Computed values

GdNi4As2 [P42/mnm] by r2SCAN meta-GGA -> net magnetic moment 0.00 μB per atom
GeSi$_{13}$Ta$_3$W$_4$ [#107] by r²SCAN+rVV10 -> net magnetic moment 0.00 μB per atom
BiCoF$_6$Li [#163] by r²SCAN+U -> net magnetic moment 0.00 μB per atom
CsVI6 [C2/m] by DFT (PBEsol) -> net magnetic moment 0.11 μB per atom
Co$_3$Ni$_5$ [#25] by r2SCAN meta-GGA -> net magnetic moment 1.14 μB per atom
AcPuTe$_2$ [#166] by r²SCAN+rVV10 -> net magnetic moment 1.47 μB per atom
Cu$_6$MnNbSe$_8$ [#216] by r2SCAN meta-GGA -> net magnetic moment 0.00 μB per atom
C5H14N2O7Se2V [P21] by r²SCAN+rVV10 -> net magnetic moment 0.03 μB per atom
Au$_2$FeLa$_5$ [#55] by r2SCAN meta-GGA -> net magnetic moment 0.00 μB per atom
CsW2(NO2)F14 [P-1] by r²SCAN+rVV10 -> net magnetic moment 0.00 μB per atom
BBe$_2$LiS$_4$ [#82] by r2SCAN meta-GGA -> net magnetic moment 0.00 μB per atom
La$_6$NbO$_{12}$ [#148] by r2SCAN meta-GGA -> net magnetic moment 0.05 μB per atom